Simulation summary

SrBaAs2 in P-62m by r2SCAN+rVV10 and r2SCAN → strongest IR peak position 112 cm-1, IR intensity of the most intense mode 200 km/mol, total IR intensity 628 km/mol, frequency of the highest polar LO mode 183 cm-1
Hg4Se3S in P-4m2 by r2SCAN+rVV10 → atomic volume 28 A^3/atom
NiOsSc2 in P4/mmm by revTPSS (remark: doubtful) → D(E) averaged from about 0.2 eV below to about 0.2 eV above E_F 0.363 states/eV per atom
Ba2CN2Br2 in C2/m, -1% biaxial strain in the (001) plane by PET-MAD-S 1.6+D3(BJ) (machine-learned potential) → atomic volume 26 A^3/atom
CuHfY in I4/mmm by r²SCAN → average net Bader charge per Y atom 1.44 e, average net Bader charge per Hf atom 0.67 e, average net Bader charge per Cu atom -2.10 e
SnAg5 in R32 by AM05 → B_0 111 GPa
CdZnSeS in R3m, electrons by HSE06 with spin–orbit coupling → Seebeck coefficient at 300 K and a carrier concentration of 1e+18 cm⁻³ -257 uV/K, Seebeck coefficient at 300 K and a carrier concentration of 1e+19 cm⁻³ -96 uV/K, Seebeck coefficient at 300 K and a carrier concentration of 1e+20 cm⁻³ -26 uV/K
ZrAgPO5 in C2/c by SevenNet-l3i5 (machine-learned potential) → lowest zone-center optical phonon frequency (negative if imaginary) 23.15 cm-1
GaCo4Hf in F-43m by r²SCAN → net magnetic moment μ 1.0 Bohr magnetons per atom
BeLaRbSe3 in Cmcm by r2SCAN+rVV10 → magnitude of C_Q(La) 41.7 MHz, max. NQR freq. (La) 8.71 MHz, EFG V_zz (Be) -0.48 ×10²¹ V/m², EFG asymmetry parameter η at the Be site 0.37, magnitude of C_Q(Be) 0.610 MHz, max. NQR freq. (Be) 0.312 MHz
TaFeMn2O6 in R3 by r2SCAN+U → ratio of bulk to shear moduli (K/G) 2.41, compressional wave velocity 6.56 km s⁻¹, shear wave velocity 3.39 km s⁻¹, v_m 3.80 km s⁻¹, θ_Debye 506 K, κ_L,min 1.5 W/(m·K)
TeS2O8 in P-1 by r2SCAN+rVV10 → crystal density 3.70 g/cm^3, energy relative to the most stable decomposition products 6 meV/atom, cohesive energy (E_coh) 4.09 eV/atom
Ga2Ca3 in Immm by r²SCAN → density of states at the Fermi level 0.43 per eV per atom
W3PaCs2O12 in R-3m by r²SCAN → ε_2 at 3 eV excluding the intraband (Drude) term 0.22, ε_2 at 5 eV excluding the intraband (Drude) term 4.4
α-AuTi by r²SCAN → average interband contribution to Im(ε) in the 800–2500 nm range 28
Zn4S2SeTe in P4/mmm by SevenNet-0 (machine-learned potential) → E_form -0.3 eV/atom